AuSb (110) (space group Fm3̄m), t_film = 4.0 Å by HSE06 hybrid DFT -> work function 4.33 eV
ZrMoC₂ (101̄4) (space group P6₃/mmc) by r2SCAN meta-GGA -> work function 3.80 eV
CaAg3Ga3 (space group P21/m), (010) surface, 8.7 Å film by r2SCAN meta-GGA -> work function 3.86 eV
CuGa₅O₈ (100) (space group F4̄3m) by r²SCAN+rVV10 -> work function 3.77 eV
Au₂Zn₂In (100) (space group I4/mmm), t_film = 9.2 Å by BEEF-vdW -> work function 4.42 eV
ScZrIn2 (space group P4/mmm), (001) surface, ending in Sc over In by r2SCAN meta-GGA -> work function 3.69 eV
WRh₄Pt₄ (001) (space group I4/mmm), t_film = 5.8 Å by DFT-LDA -> work function 5.35 eV
BaMgZnGa₂ (100) (space group I4̄m2), t_film = 4.5 Å by v2-sregTM -> work function 2.70 eV
ZrCu₃ (101̄0) (space group P6₃/mmc), t_film = 9.7 Å by r2SCAN meta-GGA -> work function 3.73 eV
Ba₄Rh₂AuZn (112̄0) (space group P6̄m2), t_film = 9.0 Å by r2SCAN meta-GGA -> work function 2.50 eV
Ti₂W₅ (0001) (space group R3̄m), outermost layer Ti, subsurface W by r2SCAN meta-GGA -> work function 3.57 eV
Li₃Ga₂ (011̄2) (space group R3̄m), outermost layer half a layer of Li, subsurface Li and Ga by r2SCAN meta-GGA -> work function 2.97 eV
Ta₂Mo₃ (103) (space group I4/mmm) by r²SCAN+rVV10 -> work function 4.36 eV
Rb₂TaF₂Br₄ (110) (space group C2/m), t_film = 5.9 Å by DFT (PBEsol) -> work function 3.49 eV
PtGaAl₄ (110) (space group I4₁/amd), t_film = 10.5 Å by DFT-LDA -> work function 4.65 eV
Zr4Ru7Si2Sb2 (space group Cmm2), (110) surface by DFT (PBEsol) -> work function 3.78 eV
Ti₂Ta, slab cut parallel to the (101̄1) plane, approximately 9 Å thick by SOGGA -> work function 4.52 eV
MnNi2Al3 (space group P4/mmm), (001) surface, ending in Al over Mn by r2SCAN meta-GGA -> work function 4.21 eV
Y2Zr3Ru2 (space group C2/c), (311) surface by r2SCAN meta-GGA -> work function 2.99 eV
Er₅Ge₃N (112̄2) (space group P6₃/mcm) by r²SCAN+rVV10 -> work function 3.43 eV
CaPd4Al (space group P4/mmm), (113) surface by r2SCAN meta-GGA -> work function 4.03 eV
Ti₃C₂S (0001) (space group P6₃/mmc) by r²SCAN+rVV10 -> work function 5.23 eV
Ba2SrRuO6 (space group I4/m), (100) surface, ending in O over O and Ba2SrRuO2 by r2SCAN meta-GGA -> work function 4.87 eV
SrCa3Sn2 (space group Pmc21), (011) surface, ending in Sr over CaSn by r2SCAN meta-GGA -> work function 2.60 eV
SrLaO (001) (space group C2/m), outermost layer LaO, subsurface Sr, Sr, LaO and LaO by r²SCAN+rVV10 -> work function 2.34 eV
Zr2Te3 (space group R-3), (0001) surface, ending in 3 Te over Zr by r²SCAN+rVV10 -> work function 4.87 eV
ZrVSn (112) (space group I4/mmm) by r2SCAN meta-GGA -> work function 4.32 eV
LiMgAuSn (111) (space group F4̄3m), outermost layer half a layer of Li, subsurface Mg by r2SCAN meta-GGA -> work function 3.35 eV
AgCoCl₃, neutral missing silver atom (v_Ag) in a sheet, periodic cell with 20 atoms by vdW-DF2 (remark: not the ground state; doubtful) -> work function 6.86 eV
Sc₂NbZn (110) (space group P4/mmm), t_film = 4.3 Å by HSE06 hybrid DFT -> work function 3.72 eV
NbCrSn₄ (011) (space group F222) by DFT (PBEsol) -> work function 4.16 eV
VCr₃Al₂C₂ (0001) (space group P3m1), outermost layer V, subsurface C by r2SCAN meta-GGA -> work function 4.58 eV